Simulation summary

Task: estimate the r²SCAN result for titanium dioxide (TiO₂) [Fd3̄m, No. 227].
Answer: conventional cell volume 581.3 Å³ and number of atoms in the cell 24

Task: estimate the PET-OMAD-S (machine-learned potential) result for Sn3GeSi2N8 [C2].
Answer: conventional cell volume (28 atoms) 348.0 Å³

Q: What does r²SCAN give for Tb₅Ni₂Bi [I4/mcm, No. 140]?
A: The conventional cell volume (Z = 4) is 796.8 Å³.

Task: estimate the GGA-PBE result for Co₃BeGa₂ [P3̄m1, No. 164].
Answer: conventional cell volume (Z = 1) 65.88 Å³

Task: estimate the r2SCAN+rVV10 result for Y₃As₂Te [P3̄m1, No. 164].
Answer: conventional cell volume (Z = 1) 155.4 Å³ and volume per atom 25.90 Å³

Task: estimate the GGA-PBE result for MgSnO₂ [Ama2, No. 40].
Answer: conventional cell volume (32 atoms) 506.0 Å³

Q: What does r²SCAN give for ZrTi₃S₈ [P4̄m2, No. 115]?
A: The conventional cell volume (12 atoms) is 255.5 Å³.

Task: estimate the r²SCAN result for CaMgGa₂ [Fm3̄m, No. 225].
Answer: conventional cell volume 338.1 Å³, number of formula units Z 4 and volume per atom 21.13 Å³

Task: estimate the r2SCAN+U result for Ba₂LuNpO₆ [Fm3̄m, No. 225].
Answer: conventional cell volume (40 atoms) 646.4 Å³

Task: estimate the r²SCAN result for Sr₂CuO₂F₂ [I4/mmm, No. 139].
Answer: conventional cell volume (Z = 2) 200.6 Å³ and volume per atom 14.33 Å³

Task: estimate the LAK result for hafnium monosilicide (HfSi) [Cmmm, No. 65].
Answer: conventional cell volume 71.66 Å³, number of atoms in the cell 4 and volume per atom 17.91 Å³

Task: estimate the r²SCAN result for LuHf₂CN [P3m1, No. 156].
Answer: conventional cell volume 76.05 Å³ and number of atoms in the cell 5

Task: estimate the r²SCAN result for NbVAs₂ [P2₁/m, No. 11].
Answer: conventional cell volume 137.3 Å³ and number of atoms in the cell 8

Q: What does HSE give for BaSrIn₄O₈ [P3̄1m, No. 162]?
A: The conventional cell volume is 246.4 Å³ and the number of atoms in the cell is 14.

Task: estimate the PET-OMat-S (machine-learned potential) result for YGe₂ [P6/mmm, No. 191].
Answer: conventional cell volume (Z = 1) 65.70 Å³

Q: What does r²SCAN give for BaMnTaN₃ [P2₁, No. 4]?
A: The conventional cell volume is 196.3 Å³ and the number of atoms in the cell is 12.

Task: estimate the HSEsol result for Cd₃Al₃Sb₃SO₂ [Cm, No. 8].
Answer: conventional cell volume (Z = 2) 558.2 Å³

Task: estimate the GGA-PBEsol result for In₇P₂As₄Sb [R3m, No. 160].
Answer: conventional cell volume (hexagonal axes, Z = 3) 1186 Å³

Q: What does MACE-MPA-0 (machine-learned potential) give for HfZr₂TiSi₄ [Pm, No. 6]?
A: The conventional cell volume is 134.2 Å³ and the number of formula units Z is 1.

Task: estimate the HSE result for SrAuSF [P4/nmm, No. 129].
Answer: conventional cell volume 150.5 Å³ and number of atoms in the cell 8

Task: estimate the r²SCAN result for NaOs₂O₅Cl₂ [I4/mmm, No. 139].
Answer: conventional cell volume (20 atoms) 313.4 Å³

Q: What does PET-OMAD-S+D3(BJ) (machine-learned potential) give for zirconium titanate (ZrTiO₄) [I4₁md, No. 109]?
A: The conventional cell volume is 271.7 Å³ and the number of atoms in the cell is 24.

Task: estimate the r2SCAN+rVV10 result for Hf3Sn2S8 [Pbam].
Answer: conventional cell volume (26 atoms) 640.6 Å³ and volume per atom 24.64 Å³

Q: What does r²SCAN give for Zr3Cu2Tl2 [I4/mmm]?
A: The conventional cell volume (14 atoms) is 286.3 Å³.